First-principles data

C15 V₂Zr in Fd-3m
functional: PET-OMAD-S (machine-learned potential)
cell volume (Z = 8): 381.6 Å³

UAl3 in Pm-3m
functional: r2SCANh
cell volume (4 atoms): 78.72 Å³